Computed values

1. Pt-Cu-Au compound Pt3Cu4Au2 in No. 12: DFT-r2SCAN L* 83, redness (a*) 0.00, colour coordinate b* 6, chroma in the CIE L*a*b* colour space 6
2. sodium lithium telluride NaLiTe in No. 216: mTASK calculated smallest direct gap 5.782 eV
3. WCl6 in P-3m1: r²SCAN+rVV10 heat of formation -1.12 eV per atom [experiment: WCl6 (R-3): formation enthalpy = -603.2 kJ/mol]
4. barium tetragermanate in No. 150, point defect V_Ge, Wyckoff position 6g (0.15, 0.66, 0.59): r²SCAN with HSE06 band edges (remark: The perfect crystal gains by a distortion that a defect or a carrier set off in another calculation, so it is probably unstable at 0 K, and these numbers are for the undistorted form) E(+/0) - E_VBM 2.22 eV, E_CBM - E(+/0) 2.98 eV, E(0/-) - E_VBM 3.00 eV, E_CBM - E(0/-) 2.20 eV
5. strontium iridium tin antimonide Sr2Ir4Sn3Sb in No. 115: DFT-r2SCAN ε2 at 0.5 eV excluding the intraband (Drude) term 61, ε2 at 0.75 eV excluding the intraband (Drude) term 38, ε2 at 1 eV excluding the intraband (Drude) term 37, ε2 at 1.25 eV excluding the intraband (Drude) term 37, ε2 at 1.5 eV excluding the intraband (Drude) term 27, ε2 at 2 eV excluding the intraband (Drude) term 13
6. Zr-Ti-Ir compound Zr2TiIr9 in No. 123: DFT-r2SCAN density of states at the Fermi level with spin-orbit coupling 0.68 per eV per atom, cohesion energy calculated with SO coupling 6.89 eV per atom
7. Ga2SiO5 in No. 58: DFT-r2SCAN calculated band-gap energy 4.20 eV
8. DyBi2O4I in No. 123, electron carriers: r²SCAN with spin–orbit coupling Seebeck coefficient at room temperature and a carrier concentration of 1e+18 cm⁻³ -330 uV/K, Seebeck coefficient at room temperature and a carrier concentration of 1e+19 cm⁻³ -149 uV/K, Seebeck coefficient at room temperature and a carrier concentration of 1e+20 cm⁻³ -41 uV/K
9. Nb3O4(PO4)2F in P21/c: r²SCAN+rVV10 heat of formation -2.78 eV per atom
10. KTlCdGeTe4 in I222: r²SCAN+rVV10 incompressibility 25 GPa
11. hafnium vanadium oxide HfV4O12 in No. 60, (010)-oriented surface: DFT-r2SCAN (remark: perhaps lowered by a distortion) E_surf 0.52 J m-2
12. Ca2YW2O8(AsO4) in No. 88, (001)-oriented surface, terminated by 2 O, with Ca beneath: DFT-r2SCAN outward relaxation of surface O atoms relative to the slab center -0.01 Å
13. zinc beryllium telluride ZnBeTe2 in No. 26, at a temperature of 300 K: r²SCAN+rVV10 phonon frequency below which 50% of the heat is carried 41 1/cm, phonon frequency below which 90% of the heat is carried 91 1/cm
14. Sr-Pt-Ga compound SrPt2Ga2 in No. 139: DFT-r2SCAN unscreened Drude plasma energy 6.09 eV, minimum Drude plasma frequency over polarization directions 4.70 eV, lowest bulk plasmon energy 12.93 eV, −Re(ε)/Im(ε) at a wavelength of 633 nm 0.95, solar absorptance of an opaque sample 32 %, daylight transmittance of a 10 nm film 38 %
15. K2Mg5Sn3 in I4/mmm, holes: r²SCAN with spin–orbit coupling (remark: The undoped crystal's own electrons and holes change the coefficient by 10 μV/K or more up to 10²¹ per cm³ at 300 K, up to 10²¹ at 600 K and up to 10²¹ at 900 K, and the second set's often at heavier doping and lower temperature too. Those values, of which some even have their sign reversed, hang on the overlap, and on giving electrons and holes the same relaxation time. r2SCAN can close a real gap. HSE06 gives these bands no gap) largest ratio of power factor to scattering time at room temperature 2.7 ×10¹⁰ W/(m K² s), largest ratio of power factor to scattering time at 600 K 4.3 ×10¹⁰ W/(m K² s), largest ratio of power factor to scattering time at 900 K 4.4 ×10¹⁰ W/(m K² s)
16. Al2GeSe in No. 122: r²SCAN with HSE06 band edges p-type Fermi-level pinning energy relative to the valence band maximum 0.37 eV, n-type doping limit below the CBM 0.27 eV
17. chromium tungsten oxide CrWO4 in No. 14: r²SCAN+U electric field gradient Vzz at Cr 3.76 ×10²¹ V/m², Cr quadrupolar asymmetry parameter ηQ 0.21, absolute value of the nuclear quadrupole coupling constant of chromium 13.6 MHz, maximum chromium nuclear quadrupole resonance (NQR) frequency 6.87 MHz, electric field gradient Vzz at W -34.9 ×10²¹ V/m², W quadrupolar asymmetry parameter ηQ 0.14
18. Cs2LiVO4 in Cmc21, (100) surface: HSE06, as a correction to r²SCAN+rVV10 surface ionization potential from the HSE06 hybrid functional 6.77 eV, surface electron affinity χ calculated with HSE06 1.14 eV
19. cubic AuZn(110)/orthorhombic Zn2SnO4(100) [spinel (110)] interface: r²SCAN+rVV10 shortest nearest-neighbor distance across the interface 1.91 Å, interfacial dipole energy 0.29 eV
20. Ta-Ru-Ni-Rh compound Ta2Ru4NiRh in No. 123: DFT-r2SCAN calculated density 13.61 g/cm^3, avg. NN distance rNN 2.687 Å, lattice parameter a 3.850 Å, unit-cell edge length c 7.633 Å, ⟨dNN⟩ (Rh site, 12-fold coordination) 2.738 Å
21. Tl2Pb2TeO6 in No. 12: r²SCAN shifted to the HSE06 gap refractive index (589 nm, 50° from c) 2.37, index of refraction for b-polarized light (589 nm) 2.45, refractive index at 589 nm in a direction 37° from the a axis 2.45
22. half-Heusler VCoSn: DFT-r2SCAN closest Co–Sn contact distance 2.49 Å, closest V–Co contact distance 2.49 Å
23. Mg-Au compound MgAu3 in No. 139, with the lattice vectors of TiAu3: PBEsol+SOC DOS near EF (about ±0.2 eV) 0.292 states/eV per atom, avg. Fermi velocity vF 11.80 10⁵ m/s
24. cesium rubidium bismuth sulfide CsRbBi2S4 in No. 5: DFT-PBEsol calculated band-gap energy 1.74 eV
25. MgTe0.4375Se0.5625/Cd0.5625Hg0.4375Se, pseudomorphic on Zn0.625Mg0.375Te(001): HSE06 with spin–orbit coupling ΔEc (Cd0.5625Hg0.4375Se relative to MgTe0.4375Se0.5625) -1.932 eV, ΔEv (MgTe0.4375Se0.5625 relative to Cd0.5625Hg0.4375Se) -0.365 eV, calculated bandgap of MgTe0.4375Se0.5625 2.855 eV, calculated bandgap of Cd0.5625Hg0.4375Se 0.558 eV
26. calcium zirconium oxide Ca2ZrO4 in No. 55, point defect Zr_i: DD-RSH-CAM (remark: further charges may be stable) E(2+/+) - E_VBM 5.58 eV, E_CBM - E(2+/+) 1.37 eV
27. tetragonal RbAlF4(001)/cubic Na3OCl(100) heterointerface: r²SCAN+rVV10 with HSE06 band edges ΔEv (RbAlF4 relative to Na3OCl) -5.00 eV, ΔEc (RbAlF4 relative to Na3OCl) 1.00 eV
28. Ho3ScO6 in R-3, at 300 K: DFT-r2SCAN cubic force at classical thermal amplitudes (% of harmonic) 14, 4ph percentage of the scattering rate of heat-carrying modes 2, percentage contribution of tunneling to thermal conductivity 3
29. calcium iridium indium boride Ca2Ir5InB2 in No. 127: DFT-r2SCAN B 2p electron count per atom (filled states) 2.6, centre of gravity of the occupied B 2p states with respect to the Fermi energy -4.73 eV
30. Ti-Nb-Pd compound TiNb2Pd8 in No. 12: DFT-r2SCAN Ti 3d electron count per atom (filled states) 2.7, centre of gravity of the occupied Ti 3d states with respect to the Fermi energy -2.29 eV, Nb 4d electron count per atom (filled states) 4.0, centre of gravity of the occupied Nb 4d states with respect to the Fermi energy -3.00 eV, Pd 4d electron count per atom (filled states) 9.2, centre of gravity of the occupied Pd 4d states with respect to the Fermi energy -3.47 eV
31. LaIrGeSi2 in I4mm, 193Ir Mössbauer spectrum: DFT-r2SCAN isomer shift at Ir nuclei with respect to a metallic Ir absorber 0.50 mm/s
32. Sr-Pd-In compound SrPdIn4 in No. 63: DFT-r2SCAN unscreened Drude plasma energy 5.03 eV, minimum Drude plasma frequency over polarization directions 4.25 eV, lowest bulk plasmon energy 11.37 eV, −Re(ε)/Im(ε) at a wavelength of 633 nm 0.84, solar absorptance of an opaque sample 28 %, daylight transmittance of a 10 nm film 25 %